Simulation summary

PBEsol run on ordered GaP0.2As0.2Sb0.6 in #160 finished: isotropic shear modulus μ (Hill approximation) = 33.03 GPa, VRH Young's modulus = 83.38 GPa, elastic modulus C11 = 104.9 GPa, elastic modulus C12 = 39.21 GPa, elastic modulus C13 = 29.24 GPa, elastic modulus C33 = 120.7 GPa